DFT results

1. BiTh3Te2 in P-3m1: r2SCAN+rVV10 volume of the conventional unit cell (Z = 1) 174.2 Å³
2. O4SiZr in F-43m: MACE-MPA-0 (machine-learned potential) cell volume 579.2 Å³, number of atoms in the cell 24
3. C5NbSi4 in I-4m2: PET-OMAD-S (machine-learned potential) unit-cell volume (20 atoms) 221.5 Å³
4. Mo2TaTi2 in R-3m: EAM (force field) cell volume V (hexagonal axes) 253.6 Å³, number of atoms in the cell 15
5. GeSi in Pmma: r2SCAN cell volume V 85.33 Å³, number of formula units Z 2
6. Co3Sn7 in Im-3m: r2SCAN cell volume V 770.4 Å³, number of formula units Z 4, volume per atom 19.26 Å³
7. Al5P2As3 in R3m: PBEsol volume of the conventional unit cell (hexagonal axes) 656.4 Å³, number of formula units Z 3
8. N3NbTiZr in Imm2: MACE-MPA-0 (machine-learned potential) volume of the conventional unit cell (12 atoms) 131.9 Å³
9. MgHg2ZnSe4 in C2: PBEsol unit-cell volume 423.2 Å³, number of formula units Z 2, volume per atom 26.45 Å³
10. hexagonal diamond Si: PBEsol cell volume V 80.07 Å³, number of atoms in the cell 4, volume per atom 20.02 Å³
11. CeO6RhSr2 in P21/c: r2SCAN unit-cell volume (20 atoms) 279.6 Å³, volume per atom 13.98 Å³
12. BaCdFeH6 in F-43m: PBE volume of the unit cell 402.4 Å³, number of atoms in the cell 36, volume per atom 11.18 Å³